First-principles data

r2SCAN+rVV10 gives TlAuI₂Br₆ [P-1, No. 2] a nearest neighbours (Au–Br) of 2.45 Å, a nearest neighbours (I–Br) of 2.62 Å and a nearest neighbours (Tl–Br) of 3.33 Å.
r2SCAN gives Y₈Ge₃PS₄ [R-3m, No. 166] a nearest neighbours (Y–Ge) of 2.83 Å, a nearest neighbours (Y–P) of 2.83 Å and a nearest neighbours (Y–S) of 2.87 Å.
r2SCAN gives ErNiGa₂ [Cmcm, No. 63] a nearest neighbours (Ni–Ga) of 2.47 Å and a nearest neighbours (Er–Ni) of 2.80 Å.
r2SCAN gives Ag₂MnSb₂S₆ [C2/m, No. 12] a nearest neighbours (Mn–S) of 2.54 Å, a nearest neighbours (Sb–S) of 2.61 Å and a nearest neighbours (Ag–S) of 2.68 Å.